Calculated properties

Formula & Symmetry & System & Theory & Lattice contribution to the thermal conductivity parallel to a [W/(m·K)] & κ_L along b [W/(m·K)] & κ_L,c [W/(m·K)] \\
\hline
SrPtTeO6 & No. 149 & evaluated at temperature T = 300 K & DFT (r2SCAN) & 13 & 13 & 4.4 \\
CaLaFeTaO6 & No. 7 & evaluated at temperature T = 300 K & r²SCAN+U & 3.0 & 2.5 & 2.9 \\
Y3ONTe2 & No. 62 & evaluated at temperature T = 600 K & DFT (r2SCAN) & 0.79 & 2.5 & 1.1 \\
β-niobium(V) oxynitride & - & evaluated at temperature T = 600 K & DFT (r2SCAN) & 8.8 & 9.5 & 9.1 \\